Task: estimate the r2SCAN+U result for MnSr₂SbO₆ [I4/m, no. 87].
Answer: unit cell volume 249.8 Å³ and number of atoms in the cell 20